First-principles data

PET-MAD-S 1.6 (machine-learned potential) gives MoW6Al in C2/m, monoclinic a unit cell volume of 252.0 Å³ and a number of formula units Z of 2. MACE-MPA-0 (machine-learned potential) predicts that MoP in P63/mmc, hexagonal has a unit cell volume (Z = 4) of 113.3 Å³.